Simulation summary

When AsIn$_4$P$_3$ in Amm2 is calculated with r²SCAN + spin-orbit coupling (remark: The undoped crystal's own electrons and holes change the coefficient by 10 μV/K or more up to 10¹⁸ per cm³ at 900 K, and the second set's often at heavier doping and lower temperature too. Those values hang on the gap, and on giving electrons and holes the same relaxation time. r2SCAN usually makes a gap too narrow. HSE06 gives these bands a gap of 1.06 eV), the undoped carriers of each sign (600 K) is 5.6e+15 per cm³ and the undoped carriers of each sign (900 K) is 1.4e+17 per cm³.
When C10H15ClN4O2S in P-1 is calculated with r²SCAN+rVV10, the elastic constant (C45) is -2.1 GPa, the elastic constant (C46) is -0.5 GPa and the elastic constant (C56) is -0.3 GPa.
When Fe$_2$GeLaN in Cmcm is calculated with r2SCAN, the field gradient Vzz (La) is -4.28 ×10²¹ V/m², the field gradient's asymmetry (La) is 1, the quadrupole coupling size (La) is 21.3 MHz and the highest NQR line (La) is 4.08 MHz.
When SnO(001) on a BaSe(100) substrate is calculated with r²SCAN+rVV10, the work of separation is 0.294 J/m², the shortest distance across is 3.71 Å and the interface dipole is 0.290 eV.
We ran r2SCAN on CuSiSr in P$\bar{6}$m2 and found that its colour CIELAB (L*) is 86, its colour CIELAB (a*) is -4, its colour CIELAB (b*) is 8 and its colour CIELAB (C*) is 10.
We ran r²SCAN+rVV10 with HSE06 band edges on a phosphorus-for-selenium substitution ($\mathrm{P_{Se}}$) in AsIn$_3$Se$_3$ in Cm (site 2a at 0.68 0 0.53) (remark: further charges may be stable) and found that its unpaired electrons (charge 0) is 1 and its unpaired electrons (charge -1) is 0.00.
When BCeN$_2$ in P$\bar{1}$ is calculated with r2SCAN, the magnetisation is 0.24 T.
When electrons in half-Heusler HfRhSb in F-43m is calculated with r²SCAN + spin-orbit coupling (remark: The undoped crystal's own electrons and holes change the coefficient by 10 μV/K or more up to 10¹⁸ per cm³ at 900 K, and the second set's often at heavier doping and lower temperature too. Those values hang on the gap, and on giving electrons and holes the same relaxation time. HSE06 gives these bands a gap of 1.44 eV), the Seebeck coefficient at 300 K (doping 1e+18 per cm³) is -643 μV/K, the Seebeck coefficient at 300 K (doping 1e+19 per cm³) is -445 μV/K, the Seebeck coefficient at 300 K (doping 1e+20 per cm³) is -251 μV/K and the Seebeck coefficient at 300 K (doping 1e+21 per cm³) is -91 μV/K.
When Ag$_2$Cu$_4$Se$_7$Ta$_2$Te in Pm is calculated with Meep, on r²SCAN+rVV10 with the gap of HSE06, the wire-grid extinction ratio at 193 nm is 38.0 dB and the wire-grid transmittance at 193 nm is 25 %.
When Al$_{16}$Ba$_2$Pt$_9$ in Immm is calculated with r2SCAN, the permittivity at 633 nm (ε1) is -5.7 and the permittivity at 633 nm (ε2) is 12.
When Y2IrPt3Al4 in P-4m2 is calculated with r2SCAN, the nearest neighbours (Pt–Al) is 2.45 Å, the nearest neighbours (Ir–Al) is 2.47 Å and the nearest neighbours (Y–Al) is 3.19 Å.
We ran r²SCAN+rVV10 on C6H16ClN in P31c and found that its gap slope with pressure is 329 meV/GPa, its calculated gap slope with log volume is -4.23 eV, its calculated least direct gap slope with log volume is -4.81 eV and its hydrostatic bulk modulus is 12.9 GPa.
When Ir$_3$Te$_4$ in R$\bar{3}$m (-0.8% biaxial strain in the (11-20) plane) is calculated with BLYP, the density of states within about 0.2 eV of the Fermi level is 0.929 states/eV per atom.
We ran r2SCAN on MoNbNi$_{14}$ in P4/mmm and found that its net magnetic moment is 0.3 μB per atom.
When CoIrScZr in F$\bar{4}$3m is calculated with r²SCAN + spin-orbit coupling, the orbital moments (spins along a, Sc) is -0.015 μB, the orbital moments (spins along a, Zr) is -0.020 μB, the orbital moments (spins along a, Co) is 0.039 μB and the orbital moments (spins along a, Ir) is 0.024 μB.
We ran r2SCAN on CaGaGePd$_2$ in P4/nmm and found that its absorption of a small sphere in water (400 to 700 nm) is 37 μm²/μm³ and its absorption of a small sphere in water (700 to 1350 nm) is 3.9 μm²/μm³.